Simulation summary

With r2SCAN shifted to the HSE06 gap+SOC, we obtain for TlK4Cl5 (space group I4/m, #87) a refractive index at long wavelengths of 1.68, an electronic permittivity of 2.81, a refractive index at 589 nm of 1.71, a birefringence at long wavelengths of 0.026, a birefringence at 589 nm of 0.036 and a Abbe number of 26.

Calculations on Ba2EuAlO5 (space group P21) with r2SCAN shifted to the HSE06 gap yield a refractive index at long wavelengths of 1.83, an electronic permittivity of 3.35, a refractive index at 589 nm of 1.87, a birefringence at long wavelengths of 0.126, a birefringence at 589 nm of 0.165 and a Abbe number of 26.

With r2SCAN+rVV10 shifted to the HSE06 gap, we obtain for C15H18N4O2 (space group P-1, #2) a refractive index at long wavelengths of 1.73, an electronic permittivity of 3.00, a refractive index at 589 nm of 1.77, a birefringence at long wavelengths of 0.122, a birefringence at 589 nm of 0.139 and a Abbe number of 28.

With r2SCAN+U shifted to the HSE06 gap, we obtain for MnCaO2 (space group P21/m, #11) a refractive index at long wavelengths of 1.94, an electronic permittivity of 3.78, a refractive index at 589 nm of 1.98, a birefringence at long wavelengths of 0.011, a birefringence at 589 nm of 0.013 and a Abbe number of 33.

Calculations on Fr4KLiGa2F12 (space group R-3m) with r2SCAN shifted to the HSE06 gap+SOC yield a refractive index at long wavelengths of 1.53, an electronic permittivity of 2.34, a refractive index at 589 nm of 1.54, a birefringence at long wavelengths of 0.001, a birefringence at 589 nm of 0.000 and a Abbe number of 85.

With r2SCAN+rVV10 shifted to the HSE06 gap, we obtain for Na2TlScBr6 (space group R3) a refractive index at long wavelengths of 1.88, an electronic permittivity of 3.55, a refractive index at 589 nm of 1.95, a birefringence at long wavelengths of 0.004, a birefringence at 589 nm of 0.003 and a Abbe number of 20.

Calculations on C13H13F3N2O4S (space group P-1, #2) with r2SCAN+rVV10 shifted to the HSE06 gap yield a refractive index at long wavelengths of 1.71, an electronic permittivity of 2.93, a refractive index at 589 nm of 1.76, a birefringence at long wavelengths of 0.265, a birefringence at 589 nm of 0.317 and a Abbe number of 18.

With r2SCAN shifted to the HSE06 gap, we obtain for Nb2O9P2 (space group Cmce, #64) a refractive index at long wavelengths of 2.42, an electronic permittivity of 5.84, a refractive index at 589 nm of 4.29, a birefringence at long wavelengths of 1.175, a birefringence at 589 nm of 4.055 and an onset of direct absorption at 1 per μm of 1.84 eV.

Calculations on NiCeCsS3 (space group Cmcm, #63) with r2SCAN+rVV10 shifted to the HSE06 gap yield a refractive index at long wavelengths of 2.61, an electronic permittivity of 6.79, a refractive index at 589 nm of 2.93, a birefringence at long wavelengths of 0.607, a birefringence at 589 nm of 0.764 and an onset of direct absorption at 1 per μm of 1.66 eV.

With r2SCAN+rVV10 shifted to the HSE06 gap, we obtain for C13H9MnNO5 (space group Imma, #74) a refractive index at long wavelengths of 1.74, an electronic permittivity of 3.03, a refractive index at 589 nm of 1.82, a birefringence at long wavelengths of 0.109, a birefringence at 589 nm of 0.134 and a Abbe number of 8.8.

With r2SCAN+rVV10 shifted to the HSE06 gap, we obtain for SrBa3S4 (space group Cmmm, #65) a refractive index at long wavelengths of 2.10, an electronic permittivity of 4.40, a refractive index at 589 nm of 2.19, a birefringence at long wavelengths of 0.001, a birefringence at 589 nm of 0.002 and a Abbe number of 15.

With r2SCAN+U shifted to the HSE06 gap, we obtain for Ni11Zn2O13 (space group Immm, #71) a refractive index at long wavelengths of 2.17, an electronic permittivity of 4.73, a refractive index at 589 nm of 2.24, a birefringence at long wavelengths of 0.009, a birefringence at 589 nm of 0.010 and a Abbe number of 25.

Calculations on MoSnMgO6 (space group P42nm, #102) with r2SCAN shifted to the HSE06 gap yield a refractive index at long wavelengths of 2.28, an electronic permittivity of 5.19, a refractive index at 589 nm of 2.41, a birefringence at long wavelengths of 0.102, a birefringence at 589 nm of 0.095 and an onset of direct absorption at 1 per μm of 3.21 eV.

Calculations on Ac2GeBr2 (space group R-3m) with r2SCAN+rVV10 shifted to the HSE06 gap yield a refractive index at long wavelengths of 3.02, an electronic permittivity of 9.14, a refractive index at 589 nm of 2.71, a birefringence at long wavelengths of 0.617, a birefringence at 589 nm of 0.907 and an onset of direct absorption at 1 per μm of 0.96 eV.

With r2SCAN+rVV10 shifted to the HSE06 gap, we obtain for YTmH2Br4 (space group P-6m2, #187) a refractive index at long wavelengths of 2.08, an electronic permittivity of 4.34, a refractive index at 589 nm of 2.14, a birefringence at long wavelengths of 0.066, a birefringence at 589 nm of 0.079 and a Abbe number of 26.

Calculations on CsICl3 (space group I4/mmm) with r2SCAN shifted to the HSE06 gap+SOC yield a refractive index at long wavelengths of 2.27, an electronic permittivity of 5.16, a refractive index at 589 nm of 3.29, a birefringence at long wavelengths of 0.405, a birefringence at 589 nm of 1.568 and an onset of direct absorption at 1 per μm of 2.02 eV.

With r2SCAN+rVV10 shifted to the HSE06 gap, we obtain for RuTl3Br7 (space group P1, #1) a refractive index at long wavelengths of 2.54, an electronic permittivity of 6.43, a refractive index at 589 nm of 2.50, a birefringence at long wavelengths of 0.412, a birefringence at 589 nm of 0.213 and an onset of direct absorption at 1 per μm of 1.44 eV.

With r2SCAN+U+rVV10 shifted to the HSE06 gap, we obtain for MnPbNaCl6 (space group C2, #5) a refractive index at long wavelengths of 2.13, an electronic permittivity of 4.53, a refractive index at 589 nm of 1.68, a birefringence at long wavelengths of 0.236, a birefringence at 589 nm of 0.417 and an onset of direct absorption at 1 per μm of 1.48 eV.

Calculations on NiC6N2H4Br2 (space group Pmc21, #26) with r2SCAN+rVV10 shifted to the HSE06 gap yield a refractive index at long wavelengths of 1.91, an electronic permittivity of 3.66, a refractive index at 589 nm of 1.99, a birefringence at long wavelengths of 0.273, a birefringence at 589 nm of 0.310 and a Abbe number of 14.

With r2SCAN+rVV10 shifted to the HSE06 gap, we obtain for HgRb2O (space group Cm, #8) a refractive index at long wavelengths of 2.15, an electronic permittivity of 4.63, a refractive index at 589 nm of 2.10, a birefringence at long wavelengths of 0.251, a birefringence at 589 nm of 1.114 and an onset of direct absorption at 1 per μm of 1.78 eV.

Calculations on Na2TiGeO5 (space group P4/nmm) with r2SCAN shifted to the HSE06 gap yield a refractive index at long wavelengths of 1.75, an electronic permittivity of 3.08, a refractive index at 589 nm of 1.78, a birefringence at long wavelengths of 0.047, a birefringence at 589 nm of 0.047 and a Abbe number of 40.

With r2SCAN+rVV10 shifted to the HSE06 gap, we obtain for ZnC8O4F4·4H2O (space group P-1) a refractive index at long wavelengths of 1.68, an electronic permittivity of 2.81, a refractive index at 589 nm of 1.71, a birefringence at long wavelengths of 0.282, a birefringence at 589 nm of 0.318 and a Abbe number of 26.

With r2SCAN+rVV10 shifted to the HSE06 gap, we obtain for C12H20Cl2CuN4O12 (space group P-1, #2) a refractive index at long wavelengths of 1.63, an electronic permittivity of 2.65, a refractive index at 589 nm of 1.64, a birefringence at long wavelengths of 0.138, a birefringence at 589 nm of 0.150 and a Abbe number of 49.

With r2SCAN+U shifted to the HSE06 gap, we obtain for Fe2MgBa2B2P4O18 (space group P1, #1) a refractive index at long wavelengths of 1.65, an electronic permittivity of 2.72, a refractive index at 589 nm of 1.66, a birefringence at long wavelengths of 0.037, a birefringence at 589 nm of 0.039 and a Abbe number of 60.

With r2SCAN+rVV10 shifted to the HSE06 gap, we obtain for C14H12CdN8S2 (space group C2/c, #15) a refractive index at long wavelengths of 1.80, an electronic permittivity of 3.23, a refractive index at 589 nm of 1.84, a birefringence at long wavelengths of 0.207, a birefringence at 589 nm of 0.224 and a Abbe number of 28.

Calculations on SnIn2FeO6 (space group P1, #1) with r2SCAN+U shifted to the HSE06 gap yield a refractive index at long wavelengths of 2.06, an electronic permittivity of 4.24, a refractive index at 589 nm of 2.12, a birefringence at long wavelengths of 0.045, a birefringence at 589 nm of 0.052 and an onset of direct absorption at 1 per μm of 2.81 eV.

Calculations on SiO2 (space group C2/m, #12) with r2SCAN shifted to the HSE06 gap yield a refractive index at long wavelengths of 1.37, an electronic permittivity of 1.88, a refractive index at 589 nm of 1.38, a birefringence at long wavelengths of 0.001, a birefringence at 589 nm of 0.001 and a Abbe number of 87. In the lab, SiO2 (phase not stated) shows an electronic permittivity of 2.37. In the lab, SiO2 (quartz) shows a refractive index of 1.544 (at 589 nm, uniaxial crystal). In the lab, SiO2 (quartz, P3121) shows a size of the birefringence of 0.009 (amethyst quartz).

With r2SCAN+U shifted to the HSE06 gap, we obtain for BaMn2P4O14 (space group P-1, #2) a refractive index at long wavelengths of 1.70, an electronic permittivity of 2.88, a refractive index at 589 nm of 1.73, a birefringence at long wavelengths of 0.139, a birefringence at 589 nm of 0.169 and a Abbe number of 26.

With r2SCAN shifted to the HSE06 gap, we obtain for AuSO4 (space group C2/c) a refractive index at long wavelengths of 1.89, an electronic permittivity of 3.58, a refractive index at 589 nm of 2.04, a birefringence at long wavelengths of 0.222, a birefringence at 589 nm of 0.344 and an onset of direct absorption at 1 per μm of 2.47 eV.

With r2SCAN+U shifted to the HSE06 gap, we obtain for BaMoB2O6 (space group P-1, #2) a refractive index at long wavelengths of 1.91, an electronic permittivity of 3.64, a refractive index at 589 nm of 1.97, a birefringence at long wavelengths of 0.189, a birefringence at 589 nm of 0.236 and an onset of direct absorption at 1 per μm of 3.30 eV.

With r2SCAN shifted to the HSE06 gap, we obtain for Sc4O4S3 (space group Amm2, #38) a refractive index at long wavelengths of 2.55, an electronic permittivity of 6.52, a refractive index at 589 nm of 2.73, a birefringence at long wavelengths of 0.617, a birefringence at 589 nm of 0.828 and an onset of direct absorption at 1 per μm of 3.44 eV.

With r2SCAN shifted to the HSE06 gap, we obtain for NpYSrO6 (space group P-31c, #163) a refractive index at long wavelengths of 1.99, an electronic permittivity of 3.94, a refractive index at 589 nm of 2.05, a birefringence at long wavelengths of 0.146, a birefringence at 589 nm of 0.161 and a Abbe number of 20.